DFT results

AgTa3 in Pm-3n, no. 223
functional: MS-B86bl
mean atomic volume: 17.5 Å³/atom